DFT results

Calculations on the (001) surface of LiMg14Ni4TcO20 (space group P21/m) (on: cation) with r2SCAN+U yield an adsorption energy of CO on a metal or metalloid ion of -1.59 eV, an adsorption energy of H2O on a metal or metalloid ion of -0.68 eV and an adsorption energy of CO on a metal or metalloid ion less that of H2O of -0.91 eV.